| crystal | space group | theory | remark | result |
|---|---|---|---|---|
| AuAg | P-6m2, #187 | WC | - | unit-cell volume (2 atoms) 34.31 Å³ |
| MgNi6Ga8 | R-3, #148 | SevenNet-l3i5 (machine-learned potential) | - | volume of the unit cell (hexagonal axes) 645.6 Å³; number of formula units Z 3; volume per atom 14.35 Å³ |
| MnNi2Ga3 | P4/mmm, #123 | r²SCAN | - | cell volume V 75.81 Å³; number of formula units Z 1 |
| CdZn3S3O | Amm2, #38 | GGA-PBEsol | - | cell volume 307.6 Å³; number of formula units Z 2; volume per atom 19.22 Å³ |
| PbCd2Te3 | P3m1, #156 | r²SCAN | - | conventional cell volume 467.6 Å³; number of formula units Z 2; volume per atom 38.96 Å³ |
| LBO (lithium triborate) | - | BEEF-vdW | - | unit-cell volume (36 atoms) 331.2 Å³ |
| Fe | Fm-3m | GGA-PBEsol | doubtful | unit cell volume (4 atoms) 39.40 Å³ |
| Fe3Co4Si | I4/mmm, #139 | r²SCAN | - | unit cell volume (Z = 4) 358.9 Å³ |
| Cd5S2SeTe2 | R3m | SevenNet-l3i5 (machine-learned potential) | - | cell volume (hexagonal axes) 922.3 Å³; number of atoms in the cell 30 |
| MnRhTe | F-43m, #216 | r²SCAN | - | unit cell volume (Z = 4) 231.2 Å³; volume per atom 19.27 Å³ |
| Li2Ra2MoO6 | R-3m, #166 | r²SCAN | - | volume of the conventional unit cell (hexagonal axes) 460.3 Å³; number of formula units Z 3 |
| dizirconium silicide | I4/mcm, #140 | MS0 | - | volume of the conventional unit cell 232.6 Å³; number of atoms in the cell 12 |
| TiNbRu2 | C2/m, #12 | PET-OMat-S (machine-learned potential) | - | unit-cell volume (8 atoms) 123.2 Å³ |
| Rh2O3(II)-type alumina | - | r²SCAN | - | volume of the unit cell 166.4 Å³; number of atoms in the cell 20 |
| Pd3Bi2CuSn2 | Pmm2, #25 | r²SCAN | - | volume of the conventional unit cell (Z = 1) 170.3 Å³ |
| half-Heusler ZrCoBi | - | r²SCAN | - | unit cell volume 236.5 Å³; number of atoms in the cell 12; volume per atom 19.71 Å³ |